DFT results

Hg3Zn2C4N4Cl2 (space group Cm, No. 8) was studied in DFT (r2SCAN), where its crystal density equals 3.78 g/cm^3, its formation energy with respect to competing phases equals 307 meV per atom and its cohesive energy equals 3.78 eV/atom.